[HSE] orthorhombic ZnSiO3 in Amm2, no. 38: unit-cell volume (10 atoms) = 131.2 Å³, volume per atom = 13.12 Å³